{"formula": "β-lead(II) oxide", "case": "temperature: 300, carriers: electrons, doping: 19", "xc": "r²SCAN", "polar optical phonon scattering rate of electrons in the pure crystal at 300 K [per ps]": 54.1, "electron DP constant [eV]": 1.1, "clamped-ion permittivity ε∞ used for AMSET transport calculations": 6.2}